| formula | symmetry | case | theory | ΔE between dopant acceptor level E_A and nearest band edge [eV] |
|---|---|---|---|---|
| Cd2ZnS3 | Imm2 | Na on Cd's site | derived from HSE06, and from the study of a defect (r2SCAN, against HSE06's band edges, with one trapped carrier's self-interaction removed) | 0.32 |